Task: estimate the r2SCAN result for Ru1 Sc1 Y2 [No. 44].
Answer: number of electrons outside the atoms per formula unit 0.04

Q: What does r2SCAN give for Zr3IrPd [Cmcm]?
A: The number of electrons outside the atoms per formula unit is 0.22.

Task: estimate the r2SCAN result for Ba1 Ca8 Sr3 [No. 8].
Answer: number of electrons outside the atoms per formula unit 0.36

Task: estimate the r2SCAN result for Y10Ga3Bi3 [P-62m].
Answer: number of electrons outside the atoms per formula unit 0.28

Q: What does r2SCAN give for Sc3 Ti1 [No. 194]?
A: The number of electrons outside the atoms per formula unit is 0.05.

Task: estimate the r2SCAN result for Ho5 Tl3 [No. 140].
Answer: number of electrons outside the atoms per formula unit 0.15

Q: What does r2SCAN give for Ca1 Y2 [No. 139]?
A: The number of electrons outside the atoms per formula unit is 0.45.